DFT (r2SCAN) predicts that orthorhombic SrEuO4B (Pnma) has a first-neighbor distance r(B–O) of 1.38 Å, a first-neighbor distance r(Eu–O) of 2.25 Å and a first-neighbor distance r(Sr–O) of 2.38 Å.

DFT (r2SCAN) gives hexagonal MnHf6Ge2 (P-62m) a first-neighbor distance r(Hf–Mn) of 2.60 Å and a first-neighbor distance r(Hf–Ge) of 2.82 Å.

r²SCAN+U+rVV10 predicts that triclinic AuFe2TlCl8 (P-1) has a first-neighbor distance r(Fe–Cl) of 2.18 Å, a first-neighbor distance r(Au–Cl) of 2.29 Å and a first-neighbor distance r(Tl–Cl) of 3.27 Å.

DFT (r2SCAN) predicts that Sc2Mn3Rh (P63/mmc) has a closest Mn–Mn contact distance of 2.56 Å, a first-neighbor distance r(Mn–Rh) of 2.62 Å and a first-neighbor distance r(Sc–Rh) of 3.03 Å.

DFT (r2SCAN) gives trigonal Ba9Ge3N2 (P-3m1) a first-neighbor distance r(Ba–N) of 2.51 Å and a first-neighbor distance r(Ba–Ge) of 3.82 Å.

r²SCAN+rVV10 gives monoclinic IrY4Cl5 (C2/m) a first-neighbor distance r(Y–Ir) of 2.66 Å and a first-neighbor distance r(Y–Cl) of 2.74 Å.

DFT (r2SCAN) gives In2CrS4 (Imma) a first-neighbor distance r(Cr–S) of 2.47 Å and a first-neighbor distance r(In–S) of 2.50 Å.

DFT (r2SCAN) gives Pd3PtSi4 (Pm) a first-neighbor distance r(Pd–Si) of 2.41 Å and a first-neighbor distance r(Pt–Si) of 2.42 Å.

r²SCAN+rVV10 gives C10H13NO5 (P-1) a first-neighbor distance r(H–O) of 0.97 Å, a first-neighbor distance r(C–H) of 1.08 Å, a first-neighbor distance r(H–N) of 1.08 Å, a first-neighbor distance r(C–O) of 1.26 Å, a first-neighbor distance r(C–N) of 1.32 Å and a closest C–C contact distance of 1.37 Å.

DFT (r2SCAN) predicts that Ti3CSe3 (P21/m) has a first-neighbor distance r(Ti–C) of 2.11 Å and a first-neighbor distance r(Ti–Se) of 2.48 Å.

DFT (r2SCAN) gives monoclinic NbFeRbS3 (P21/m) a first-neighbor distance r(Fe–S) of 2.27 Å, a first-neighbor distance r(Nb–S) of 2.47 Å and a first-neighbor distance r(Rb–S) of 3.25 Å.

DFT (r2SCAN) gives Hf2In3 (P4/m) a closest In–In contact distance of 2.96 Å and a first-neighbor distance r(Hf–In) of 2.97 Å.